Calculated properties

## Bi₂O₃ (space group P2₁/c), Li at an interstitial site (Liᵢ), Δμ at the growth limit of lowest defect ΔHf
r2SCAN with HSE06 band edges results
remark: further charges may be stable
formation energy (EF = Eg/2): 0.51 eV

## Pt₅Ag₂ (space group I4/mmm)
N12 results
density of electronic states g(E) within roughly 0.2 eV on either side of the Fermi level: 1.240 states/eV per atom